Sc2Cu2Ga (space group No. 71); DFT (r2SCAN); real part of the relative permittivity at 633 nm -8.5; imaginary part of the relative permittivity at 633 nm 13
KRbGa2F6 (space group No. 1); DFT (r2SCAN) (remark: doubtful); direction-averaged hole mass mh (harmonic mean) 5.116 mₑ
CuAu3 (space group No. 221); DFT (r2SCAN); electric field gradient Vzz at Cu 0.00 ×10²¹ V/m²
YGe2NbO6 (space group Amm2); SevenNet-l3i5+D3(BJ) (machine-learned potential); lowest q = 0 optical phonon frequency ν_opt (minus sign if imaginary) 57.53 cm-1
Sr2Ag3RuO6 (space group C2/m); r²SCAN and HSE06 (remark: has imaginary modes); electronic contribution to the dielectric constant 5.04; index of refraction (n) 2.24; optical birefringence 0.221; normal-incidence reflectivity from ε∞ 0.147; high-frequency polarizability α∞ 27.2 Å³ per formula unit; maximum polar LO phonon wavenumber 676 cm-1
Fe3PdSb8 (space group P2/m); DFT (r2SCAN) (remark: metallic, and in good metals electrons carry most of the heat); ratio of bulk modulus to shear modulus 1.46; longitudinal wave speed cL 4.45 km/s; shear-wave speed cs 2.66 km/s; mean acoustic wave velocity 2.95 km/s; θD 316 K; κph,min 0.71 W/m·K
Ba3Pd8In (space group No. 160); DFT (r2SCAN); imaginary part of the interband dielectric function at 0.5 eV 12; imaginary part of the interband dielectric function at 0.75 eV 21; imaginary part of the interband dielectric function at 1 eV 31; imaginary part of the interband dielectric function at 1.25 eV 27; imaginary part of the interband dielectric function at 1.5 eV 27; imaginary part of the interband dielectric function at 2 eV 22
film of tetragonal AlInP2(100) [zincblende (110)] on monoclinic BaTi2O5(10-1); r²SCAN+rVV10; ideal work of separation 1.35 J m-2; shortest interatomic distance across the interface 1.82 Å; interface dipole (ID) 1.01 eV
C16H12O2S2 (space group No. 14); r²SCAN+rVV10; electron effective mass along the a axis 1.2 mₑ; me* along b 37 mₑ
Ga5Al7 (space group C2/m), neutral Al vacancy (next to 6 Al and 6 Ga), 36-atom cell, Al-rich; hybrid DFT (HSE06) (remark: doubtful: it includes the strain energy of another functional's geometry); defect formation enthalpy ΔHf 0.18 eV
wolframite-type MgMoO4 (space group No. 13), interstitial H atom (H_i); r²SCAN with HSE06 band edges (remark: further charges may be stable); 0–0 transition energy for hole capture starting from charge state 0 3.06 eV; E_rel (h⁺ capture at q = 0) 0.85 eV; ⟨ħω⟩ (h⁺ capture, initial q = 0) 84 meV; Huang–Rhys factor S (lower bound, hole capture, q = 0) 10.1; classical activation barrier to radiationless hole capture at a centre of charge 0 1.45 eV; photoluminescence peak energy for radiative recombination of a valence-band hole with the defect in charge state 0 2.21 eV
YSc3Al4Si4 (space group No. 8); DFT (PBEsol); lowest q = 0 optical phonon frequency ν_opt (minus sign if imaginary) 141.7 cm-1
tetragonal Ir3Si(001) on rhombohedral BiAlO3(11-20); r²SCAN+rVV10 with HSE06 band edges (remark: this method failed a lab check: a barrier's change between two metals on one substrate); electron Schottky barrier 0.803 eV; hole Schottky barrier 2.88 eV
CuZrI6 (space group C2); r²SCAN+U+rVV10; mean local plus induced spin moment per Cu atom 1 Bohr magnetons
USn2Se4 (space group No. 55); r²SCAN+rVV10; net magnetization 0.29 Bohr magnetons per atom
HfZrRu2 (space group No. 225); DFT (r2SCAN); reflectance trough wavelength 450 nm; reflectivity at the dip 47 %